{"formula": "orthorhombic SiS2", "sg": "Ibam", "case": "Ti on Si's site", "xc": "DFT-HSE06", "ε(0/-1) − E_v [eV]": 2.70, "E_c − ε(0/-1) [eV]": 1.14}
{"formula": "AlCuP2Se6", "sg": "#146", "case": "substitutional Br impurity at the Se site (BrSe), 9b site (0.01, 0.35, 0.15)", "xc": "DFT-HSE06", "ε(+1/-1) − E_v [eV]": 1.12, "E_c − ε(+1/-1) [eV]": 1.14}
{"formula": "W3Sc2O12", "sg": "#60", "case": "O monovacancy (VO), Wyckoff 8d, x = 0.24, y = 0.32, z = 0.49", "xc": "r²SCAN with HSE06 band edges", "ε(+2/+1) − E_v [eV]": 3.56, "E_c − ε(+2/+1) [eV]": 2.19, "ε(+1/0) − E_v [eV]": 3.68, "E_c − ε(+1/0) [eV]": 2.07}
{"formula": "alpha-Bi2O3", "sg": "P21/c", "case": "N on O's site, site 4e at 0.28 0.2 0.21", "xc": "r²SCAN with HSE06 band edges", "ε(0/-1) − E_v [eV]": 0.96, "E_c − ε(0/-1) [eV]": 2.41}
{"formula": "CuHg2BS4", "sg": "I-4", "case": "interstitial H", "xc": "r²SCAN with HSE06 band edges", "ε(+1/0) − E_v [eV]": 1.25, "E_c − ε(+1/0) [eV]": 0.01}
{"formula": "amorphous indium-gallium-zinc-oxygen (14.3 at.% In, 14.3 at.% Ga, 14.3 at.% Zn and 57.1 at.% O)", "case": "C dopant on a Zn site, site-averaged", "xc": "DFT-HSE06", "remark": "this method failed its lab check; a learned potential made the glass; often metastable", "ε(+2/0) − E_v [eV]": 3.07, "E_c − ε(+2/0) [eV]": -0.40}
{"formula": "ZnYAsO", "sg": "#129", "case": "O antisite on the As site (OAs)", "xc": "DFT-HSE06", "ε(+1/-1) − E_v [eV]": 0.76, "E_c − ε(+1/-1) [eV]": 1.04}
{"formula": "wurtz-stannite HgCu2SiS4", "case": "Cu antisite on the Si site (CuSi)", "xc": "DFT-HSE06", "remark": "further charges may be stable", "ε(-1/-2) − E_v [eV]": 0.88, "E_c − ε(-1/-2) [eV]": 0.75}
{"formula": "m-ZrO2", "case": "substitutional In impurity at the Zr site (InZr)", "xc": "PBE0", "ε(0/-1) − E_v [eV]": 0.97}
{"formula": "β-Si3N4", "sg": "P63/m", "case": "B on Si's site next to interstitial H", "xc": "PBE0", "ε(0/-2) − E_v [eV]": 4.50}
{"formula": "ordered Mg0.2Cd0.8Se", "sg": "#82", "case": "substitutional F impurity at the Se site (FSe), Wyckoff position 8g (0.1, 0.8, 0.76)", "xc": "DFT-HSE06", "ε(+1/0) − E_v [eV]": 1.92, "E_c − ε(+1/0) [eV]": 0.02}
{"formula": "Zn2SrBaO2Se2", "sg": "#156", "case": "substitutional Li impurity at the Sr site (LiSr)", "xc": "r²SCAN with HSE06 band edges", "remark": "further charges may be stable", "ε(0/-1) − E_v [eV]": 0.77, "E_c − ε(0/-1) [eV]": 2.37}